DFT results

Crystal  Symmetry  Functional  Result
AlNb  Pnma  DFT-PBEsol  cell volume V 131.8 Å³; number of atoms in the cell 8; volume per atom 16.48 Å³
Co₄Pd₃Pt₂  C2/m  PET-OMat-S (machine-learned potential)  cell volume V (Z = 2) 245.2 Å³
F₅Li₂Mo  C2/m  r2SCAN+U  cell volume V 197.1 Å³; number of atoms in the cell 16
Ag12InSn2  I4/m  PET-OMat-S (machine-learned potential)  cell volume V (Z = 2) 570.0 Å³
MgOY  Cmce  DFT (r2SCAN)  cell volume V 504.0 Å³; number of formula units Z 8
NiTa  Pmma  hybrid DFT (HSE06)  cell volume V (Z = 6) 168.0 Å³
Br₄CaNa₂  I4/mmm  LAK  cell volume V 484.0 Å³; number of formula units Z 2
CGeN₂  P6₃/mmc  SevenNet-l3i5 (machine-learned potential)  cell volume V (8 atoms) 111.2 Å³
CuNb₃  Cmmm  SevenNet-0 (machine-learned potential)  cell volume V 136.8 Å³; number of formula units Z 2; volume per atom 17.10 Å³
In₇Pt₄Rh₂Sn  Pm  hybrid DFT (HSE06)  cell volume V 290.5 Å³; number of formula units Z 1; volume per atom 20.75 Å³
MoO₅V  Pmn2₁  r2SCAN+rVV10  cell volume V 179.3 Å³; number of atoms in the cell 14
Zr5Se2S4  C2/m  DFT (r2SCAN)  cell volume V (Z = 2) 431.6 Å³; volume per atom 19.62 Å³
AgK₃Np₂Se₆  C2/m  r2SCAN+rVV10  cell volume V (Z = 2) 685.7 Å³
CuLi₂RbS₂  P6̄m2  SevenNet-0 (machine-learned potential)  cell volume V (6 atoms) 127.2 Å³; volume per atom 21.20 Å³
Mn₂Na₂PaSe₆  C2/m  r2SCAN+rVV10  cell volume V (22 atoms) 540.5 Å³; volume per atom 24.57 Å³
Ag₂HgI₄  I4̄  r2SCAN+rVV10  cell volume V (14 atoms) 508.6 Å³; volume per atom 36.33 Å³
AlBa₂Pd₂  C2/c  DFT (r2SCAN)  cell volume V (Z = 4) 544.4 Å³
Zr2CO  P4/mmm  DFT (r2SCAN)  cell volume V 50.00 Å³; number of atoms in the cell 4
La₅PSe₄  I4/mmm  r2SCAN+rVV10  cell volume V 560.0 Å³; number of formula units Z 2; volume per atom 28.00 Å³
AgAu₆In₂  P4₂/mnm  DFT-PBEsol  cell volume V (18 atoms) 319.2 Å³
CdMgSe₃Zn  Imm2  DFT-PBEsol  cell volume V (Z = 2) 305.5 Å³
GeIn  P4/mmm  DFT-PBEsol  cell volume V (2 atoms) 43.27 Å³
Cu4AgPd2In3Sn2  Cm  DFT (r2SCAN)  cell volume V (24 atoms) 459.4 Å³; volume per atom 19.14 Å³
CuInS₂  P3m1  DFT-PBEsol  cell volume V (4 atoms) 75.59 Å³